First-principles data

crystal & symmetry & method & optical absorption edge at 1 μm⁻¹ (direct transitions only) [eV] & calculated absorption threshold measured from the band-gap energy [eV] & optical absorption edge at 10 μm⁻¹ (direct transitions only) [eV] & direct-transition absorption coefficient α(589 nm) [per μm] & ideal solar cell efficiency η (thickness L = 0.5 μm, direct absorption) [%] \\
\hline
RbYCuCl$_5$ & C2/c & r2SCAN+rVV10 shifted to the HSE06 gap & 3.99 & 0.08 & 4.42 & 0.00 & 0.0 \\